compound; symmetry; case; measured; method; remark; result
SrCa3Mn3TiO12; Amm2; -; -; HSE06; -; size of the largest magnetic moment inside any manganese atomic sphere 2.52 μB
RbIrSe2; R-3m; -; -; BLYP; -; frequency of the lowest Γ-point optical mode (negative values denote imaginary frequencies) 61.42 cm-1
BaCuSeTe₂Y; Cmcm; N_{Te} defect; -; r2SCAN+rVV10 with HSE06 band edges; further charges may be stable; "number of unpaired spins in charge state 0 1; number of unpaired spins in charge state -1 0.00"
LiO₄PV; Cmcm; temp. 600 K; -; r2SCAN+U; -; "cubic anharmonicity of the forces at classical thermal amplitudes as a percentage of the harmonic term 21; percentage contribution of four-phonon processes to the scattering of heat-carrying phonons 14; Wigner coherence term as a percentage of total κL 10"
orthorhombic GeS(100) covered by B1 NaI(100); -; -; -; r2SCAN+rVV10; -; "separation work 0.266 J m-2; shortest interatomic distance across the interface 3.58 Å; interface dipole (ID) -0.0780 eV"
AsO₃Sc; C2/c; -; -; r²SCAN; -; "electron effective mass at 6° from [101̄] 1.1 m0; electron effective mass along [010] 1.6 m0; electron effective mass at 5° from [101] 2.1 m0"
OSc₆; P3̄1m; uniaxially strained by -4.5% along [0001]; -; r²SCAN; -; "a 5.760 Å; c-axis length 4.982 Å; mass per unit volume 3.314 g/cc; average nearest-neighbor distance 2.228 Å; minimum first-shell coordination distance d_min of O 2.228 Å; d_max from O to its first coordination shell 2.228 Å"
monoclinic OTi; -; temp. 300 K; OTi (cubic NaCl type, Fm-3m): thermal conductivity = 11 W/(m K); r2SCAN+U; -; "lattice thermal conductivity along the a axis 23 W m-1 K-1; b-axis lattice thermal conductivity 22 W m-1 K-1; lattice part of the thermal conductivity along c 19 W m-1 K-1"